Computed values

formula & space group & functional & result \\
\hline
face-centered cubic Au & - & PBEsol & conventional cell volume (4 atoms) 68.10 Å³; volume per atom 17.03 Å³ \\
lithium praseodymium copper oxide (LiPr4CuO8) & Cmmm & r2SCAN & cell volume V (28 atoms) 354.2 Å³; volume per atom 12.65 Å³ \\
MgGa2SiAs4 & Pmn2_1 & r²SCAN+rVV10 & cell volume 366.7 Å³; number of formula units Z 2 \\
BiTeO3F & P2_1 & r²SCAN+rVV10 & unit cell volume (Z = 2) 182.6 Å³ \\